Simulation summary

Compound, Space group, System, Theory, "Lowest energy found relative to the nearest pair (charge -1, 5.67 Å apart) [eV]"
zincblende gallium(III) arsenide, No. 216, pair made of Mg on the Ga site and In on the Ga site, DFT (r2SCAN), -0.01